Calculated properties

When Sr2FePdO6 (R-3) is calculated with r²SCAN+U, the percent a-axis strain at 1% volumetric strain is 0.30 and the percent change in lattice parameter c per 1% change in volume is 0.39.
We ran HSE06 on MnGa2I6Cl2 (C2/m) and found that its calculated min. direct gap is 3.26 eV and its calculated band gap with SOC is 3.02 eV.
We ran r²SCAN+rVV10 on orthorhombic Sr2MgSb2 (Cmc21, #36) (at T = 300 K) and found that its phonon frequency below which 50% of the heat is carried for a grain size of 100 nm is 47 1/cm and its phonon frequency below which 90% of the heat is carried for a grain size of 100 nm is 96 1/cm.
We ran r²SCAN on WAs2 (C2/m) (+2% uniaxial strain along [010]) and found that its lowest ω_opt(Γ) (< 0 if imaginary) is 121.8 1/cm.
We ran r²SCAN on hexagonal BaGdZn3GaO7 (P63mc, #186) and found that its bulk-to-shear modulus ratio is 2.95, its longitudinal speed of sound is 5.49 km/s, its shear-wave speed cs is 2.65 km/s, its vm is 2.98 km/s, its Debye temperature (ΘD) is 368 K and its amorphous limit of the lattice thermal conductivity is 1.0 W/m-K.
When monoclinic Mg2CoGe2 (C2/m, #12) is calculated with r²SCAN, the Co 3d electron count per atom (filled states) is 8.1, the Co 3d-band center vs. EF (occupied states) is -1.83 eV, the Ge 4s electron count per atom (filled states) is 1.6, the Ge 4s-band center vs. EF (occupied states) is -9.02 eV, the Ge 4p electron count per atom (filled states) is 3.6 and the Ge 4p-band center vs. EF (occupied states) is -3.41 eV.
When rhombohedral K3Rh2O6 (R-3, #148) is calculated with r²SCAN, the K 3p electron count per atom (filled states) is 5.9, the K 3p-band center vs. EF (occupied states) is -12.81 eV, the Rh 4d electron count per atom (filled states) is 6.8, the Rh 4d-band center vs. EF (occupied states) is -3.85 eV, the O 2p electron count per atom (filled states) is 4.9 and the O 2p-band center vs. EF (occupied states) is -3.08 eV.
We ran r²SCAN on SrMg3Pt (P21/m) and found that its atomic volume is 24.7 Å³ per atom.